Computed values

We ran r2SCAN+rVV10 on monoclinic calcium pyroniobate and found that its density ρ is 4.54 g/cm3, its energy above the lowest-energy combination of other phases is -20 meV per atom and its cohesive energy is 6.70 eV atom⁻¹. Experimentally, it has a density of 4.39 g/cm³.
We ran r2SCAN+rVV10 on RbK2Br3 [I4/m] and found that its density ρ is 2.81 g/cm3, its energy above the lowest-energy combination of other phases is 46 meV per atom and its cohesive energy is 3.12 eV atom⁻¹.